DFT results

DFT (r2SCAN) run on CaNi4In2 (I4/mcm) finished: energy above hull = 51 meV/atom, cohesive energy = 3.85 eV/atom, states at Fermi level = 0.70 per eV per atom, unenhanced Sommerfeld coefficient = 11.55 mJ/(mol K²), density = 7.30 g/cm³
r2SCAN, quasi-harmonic to first order, at constant pressure, with the electrons' part, if any run on cubic calcium pyrotantalate (Ca2Ta2O7) (Fd-3m) finished: heat capacity at constant pressure at 300 K by r2SCAN = 217 J/(mol K)
DFT (r2SCAN) run on tetragonal Pt2EuAs2 (P4/nmm) finished: energy above hull = 70 meV/atom, cohesive energy = 4.74 eV/atom, states at Fermi level = 0.73 per eV per atom, unenhanced Sommerfeld coefficient = 8.60 mJ/(mol K²), density = 11.75 g/cm³, formation energy with spin-orbit coupling = -0.864 eV/atom
PBEsol+DMFT run on CrB-type vanadium monoboride (VB), under uniaxial strain of -1.5% in the [100] direction finished: electronic heat capacity coefficient γ = 1.754 mJ/(mol K²)